Calculated properties

* MgVO<sub>2</sub> (P4mm, no. 99): r2SCAN+U unit-cell volume 390.0 Å³, number of atoms in the cell 40
* rutile hafnium oxide: CHGNet 0.3.0 (machine-learned potential) cell volume 76.34 Å³, number of atoms in the cell 6, volume per atom 12.72 Å³
* Li<sub>5</sub>AuCu<sub>4</sub> (Cmmm, no. 65): PBEsol unit cell volume 261.6 Å³, number of atoms in the cell 20, volume per atom 13.08 Å³
* V<sub>3</sub>Al (Pm-3n, no. 223): r²SCAN cell volume V 109.6 Å³, number of formula units Z 2
* BaMgIn<sub>3</sub> (I-4m2, no. 119): r²SCAN cell volume 295.2 Å³, number of atoms in the cell 10, volume per atom 29.52 Å³
* LiTaO3 (R-3c): PET-OMAD-S (machine-learned potential) conventional cell volume (hexagonal axes) 317.8 Å³, number of formula units Z 6, volume per atom 10.59 Å³
* oxygen (C2/m, no. 12): PBEsol+D3(BJ) cell volume V 179.9 Å³, number of atoms in the cell 16, volume per atom 11.24 Å³
* Na<sub>2</sub>SeS (P6<sub>3</sub>mc, no. 186): SOGGA11-X unit cell volume 194.1 Å³, number of formula units Z 2
* Li<sub>2</sub>SrNpBr<sub>8</sub> (P-1, no. 2): r2SCAN+rVV10 unit cell volume (Z = 1) 381.4 Å³
* Ba<sub>2</sub>Mn<sub>2</sub>Rh<sub>2</sub>As<sub>3</sub>P (C2, no. 5): r²SCAN unit cell volume (20 atoms) 408.6 Å³
* SrNi<sub>2</sub>Ga<sub>2</sub> (Fddd, no. 70): r²SCAN unit cell volume 745.9 Å³, number of formula units Z 8
* Ti<sub>4</sub>Ru<sub>2</sub>NiAl<sub>9</sub> (P4mm, no. 99): PBEsol volume of the unit cell 233.6 Å³, number of formula units Z 1, volume per atom 14.60 Å³
* GeClBr (Pmn2<sub>1</sub>, no. 31): r2SCAN+rVV10 volume of the conventional unit cell 175.5 Å³, number of formula units Z 2
* Mo<sub>2</sub>S<sub>3</sub>Se (P1, no. 1): HSE06+D3 volume of the unit cell 109.6 Å³, number of formula units Z 1
* zincospiroffite (Zn<sub>2</sub>Te<sub>3</sub>O<sub>8</sub>): r²SCAN unit cell volume (52 atoms) 768.6 Å³, volume per atom 14.78 Å³
* BaMgS2 (Cmcm): SevenNet-l3i5 (machine-learned potential) volume of the conventional unit cell (Z = 4) 430.1 Å³